Simulation summary

Formula, Symmetry, Theory, Result
hexagonal Ti₅ZnAl₃, No. 193, r²SCAN, abs(CQ) for Al 6.37 MHz; highest ν_NQR(Al) 1.87 MHz
tetragonal MgMn₂Au₄Al, No. 123, r²SCAN, abs(CQ) for Al 0.976 MHz; highest ν_NQR(Al) 0.293 MHz
CsLi2SbS4, I-42m, r2SCAN+rVV10, abs(CQ) for Li 0.140 MHz; highest ν_NQR(Li) 0.070 MHz; principal component of the electric field gradient at the antimony site -2.55 ×10²¹ V/m²; EFG asymmetry parameter η at the Sb site 0.00; abs(CQ) for Sb 33.5 MHz; highest ν_NQR(Sb) 10.1 MHz
monoclinic CsBaAs₃, No. 12, r2SCAN+rVV10, abs(CQ) for Ba 35.1 MHz; highest ν_NQR(Ba) 17.8 MHz